Computed values

We ran r2SCAN+rVV10 on Tb8CrTe13Cl (space group Cmc21, No. 36) and found that its transport spin polarization is -20 %.
When YTi2O5 (space group Pmmn) is calculated with r2SCAN+U, the transport spin polarization is 100 %.
When VMoS4 (space group P-6m2) is calculated with r2SCAN+rVV10, the transport spin polarization is 4 %.
When Tl3Ce3InS8 (space group R-3m) is calculated with r2SCAN+rVV10, the transport spin polarization is 93 %.